First-principles data

Tl2NiSnO6 in C2 was studied in r2SCAN+U shifted to the HSE06 gap, where its calculated onset energy in excess of the band gap Eg equals 0.65 eV, its threshold energy for direct absorption of 10 per micrometer equals 2.74 eV, its direct absorption coefficient at 589 nm equals 3.6 per μm and its ideal PCE at 0.5 μm absorber thickness (direct transitions only) equals 18.6 %. CoPt4Ni in P4/mmm (+2.25% strain along [100], no Poisson relaxation) was studied in MACE-MPA-0 (machine-learned potential), where its energy relative to the unstrained structure equals 8.044 meV per atom and its uniaxial stress σ (positive in tension) equals 7.608 GPa. Within HSE06 hybrid DFT, AuPb in P21/m is found to have a calculated band-gap energy of 0.00 eV. Within DFT (PBEsol), CsWBr6 in R-3m is found to have an average volume per atom of 33.1 A^3/atom. ScPd6Au in P4/mmm was studied in r2SCAN meta-GGA, where its shear modulus equals 51.1 GPa, its Young's modulus of elasticity equals 139 GPa, its Poisson's coefficient ν equals 0.36, its density ρ equals 11.7 g/cm3, its bulk modulus −V(∂P/∂V) equals 168 GPa and its universal elastic anisotropy index equals 1.7. Sc4P3S in Cmmm was studied in HSE06 hybrid DFT, where its lowest Γ-point phonon frequency excluding acoustic modes (imaginary reported as negative) equals 148.8 cm^-1. Within r2SCAN meta-GGA, BaSr2Ca4 in P3m1 is found to have a mean Bader atomic volume of barium of 49.5 Å³, a mean Bader atomic volume of strontium of 39.8 Å³ and a mean Bader atomic volume of calcium of 47.8 Å³. Within r2SCAN meta-GGA, ScTaCo2Bi2 in Pmn21 is found to have a minimum Ta–Co interatomic distance of 2.42 angstrom, a minimum Co–Bi interatomic distance of 2.57 angstrom and a minimum Sc–Co interatomic distance of 2.66 angstrom. SrCa2Zn in P4/mmm was studied in DFT (PBEsol), where its bulk resistivity × MFP, basal plane equals 19.90 10⁻¹⁶ Ω m² and its c-axis resistivity–mean free path product equals 17.32 10⁻¹⁶ Ω m². Within r2SCAN meta-GGA, a CuGaAl4Se8(103) slab in P-42m (terminated by 2 Se over 2 Al, from the bulk band edges) is found to have a surface electron affinity χ of 4.30 eV. ordered GeTe0.5Se0.5 in R3m was studied in r2SCAN and r2SCAN+rVV10, where its static εr equals 22.7. Cu11V6O26 in P-1 was studied in r2SCAN meta-GGA, where its energy above the convex hull equals 10 meV per atom, its cohesion energy equals 4.98 eV atom⁻¹ and its density ρ equals 4.82 g/cm3. Measurements on it find a density of 4.776 g/cm³ (fingerite, from X-ray cell).